{"formula": "Au2GaAlO4", "sg": "P-3m1", "xc": "DFT-r2SCAN", "total spin moment [μB/formula unit]": 0.00}
{"formula": "rhombohedral Cs2KLaCl6", "sg": "R-3", "xc": "r²SCAN0", "magnetic moment [μB per formula unit]": 0.00}
{"formula": "orthorhombic SrCaVTaO6", "sg": "Pmmm", "xc": "DFT (LDA)", "remark": "another spin order may be lower", "magnetic moment per formula unit [μB]": 1.77}
{"formula": "tetragonal SrLuCuCoO5", "sg": "P4mm", "xc": "DFT-r2SCAN", "net magnetic moment [μB/formula unit]": 0.00}
{"formula": "cubic Mn3Ga", "sg": "Pm-3n", "xc": "DFT-r2SCAN", "remark": "not the ground state; doubtful", "net moment [μB per formula unit]": 4.12}
{"formula": "tetragonal Co5Al4Si", "sg": "P4/mmm", "xc": "DFT-PBEsol", "total spin moment [μB/formula unit]": 1.10}
{"formula": "Zr2CoAu3", "sg": "P4mm", "xc": "DFT-PBEsol", "remark": "another spin order may be lower", "net magnetic moment [μB/formula unit]": 0.69}
{"formula": "tetragonal La2CoO4", "sg": "I4/mmm", "xc": "WC", "remark": "other calculations of this phase find no net moment", "net magnetic moment [μB/formula unit]": 2.20}
{"formula": "Li2Sc2Hf2N5", "sg": "P-3m1", "xc": "DFT-r2SCAN", "total magnetic moment [μB per formula unit]": 0.00}
{"formula": "cubic Ra2YbNbO6", "sg": "Fm-3m", "xc": "DFT-r2SCAN", "net magnetic moment [μB/formula unit]": 1.0}
{"formula": "rhombohedral La2Cu6Zn11", "sg": "R-3m", "xc": "DFT-r2SCAN", "magnetic moment per formula unit [μB]": 0.00}
{"formula": "tetragonal MgCdZn2Se4", "sg": "I-42m", "xc": "DFT-r2SCAN", "total magnetic moment per formula unit [μB]": 0.00}
{"formula": "rhombohedral CuBO3", "sg": "R-3c", "xc": "r²SCAN+U", "net magnetic moment [μB/formula unit]": 0.00}
{"formula": "tetragonal Sr2Cu2CoO2S2", "sg": "I4/mmm", "xc": "DFT-r2SCAN", "magnetic moment [μB per formula unit]": 0.00}
{"formula": "rhombohedral NiGaV3Se8", "sg": "R3m", "xc": "DFT-r2SCAN", "net moment [μB per formula unit]": 0.00}
{"formula": "hexagonal NbWMo2Co12", "sg": "P-6m2", "xc": "SCAN+rVV10", "remark": "another spin order may be lower", "total magnetic moment per formula unit [μB]": 5.66}
{"formula": "triclinic GdSc5TeO12", "sg": "P1", "xc": "DFT-HSE06", "remark": "another spin order may be lower", "total spin moment [μB/formula unit]": 7.00}
{"formula": "rhombohedral MnNbO3", "sg": "R3c", "xc": "PBE+U", "remark": "another spin order may be lower", "total spin moment [μB per formula unit]": 4.0}
{"formula": "BaAuPb3", "sg": "C2/m", "xc": "DFT-r2SCAN", "net magnetic moment per formula unit [μB]": 0.00}
{"formula": "hexagonal YGaO3", "sg": "P6_3cm", "xc": "HSEsol", "net magnetic moment per formula unit [μB]": 0.00}
{"formula": "cubic Ca8N5", "sg": "F-43m", "xc": "r²SCAN+rVV10", "remark": "the magnetic order is undecided", "total spin moment [μB/formula unit]": 0.99}
{"formula": "rhombohedral AlVO3", "sg": "R-3", "xc": "r²SCAN+rVV10", "remark": "the magnetic order is undecided", "magnetic moment per formula unit [μB]": 0.00}
{"formula": "tetragonal Mn6C2O", "sg": "P4_2/mnm", "xc": "DFT-r2SCAN", "remark": "another spin order may be lower", "magnetic moment [μB/formula unit]": 17.93}
{"formula": "monoclinic CaNpVO6", "sg": "C2/c", "xc": "DFT-r2SCAN", "magnetic moment [μB/formula unit]": 0.00}
{"formula": "trigonal Lu2MoO6", "sg": "P321", "xc": "r²SCANh", "net magnetic moment per formula unit [μB]": 0.00}
{"formula": "monoclinic Sn(PO4)F·H2O", "sg": "P2_1/c", "xc": "DFT-r2SCAN", "net magnetic moment per formula unit [μB]": 0.00}
{"formula": "tetragonal Ni3Cu4", "sg": "I4/mmm", "xc": "DFT-r2SCAN", "total spin moment [μB per formula unit]": 1.14}
{"formula": "rhombohedral LuCu2Se2I", "sg": "R3m", "xc": "DFT-HSE06", "magnetic moment [μB/formula unit]": 0.00}
{"formula": "rhombohedral BiGaO3", "sg": "R-3", "xc": "DFT-r2SCAN", "magnetic moment [μB per formula unit]": 0.00}
{"formula": "Cu4MgO3", "sg": "Pm", "xc": "DFT-r2SCAN", "net magnetic moment [μB per formula unit]": 0.00}
{"formula": "hexagonal BiCuTeSe", "sg": "P6_3mc", "xc": "r²SCAN+rVV10", "magnetic moment [μB/formula unit]": 0.00}
{"formula": "orthorhombic HfNiB2", "sg": "Cmcm", "xc": "DFT-r2SCAN", "magnetic moment per formula unit [μB]": 0.00}